Simulation summary

r²SCAN predicts that Au4GaSn intermetallic (C2/m) has an unscreened Drude plasma energy of 7.19 eV, a minimum unscreened plasma energy over polarizations of 6.60 eV, a lowest plasmon energy ħω_pl of 10.28 eV, a Q_LSP (−ε′/ε″) at 633 nm of 0.84, an absorptance averaged over the solar spectrum in the opaque limit of 25 % and a daylight transmittance of a 10 nm film of 22 %.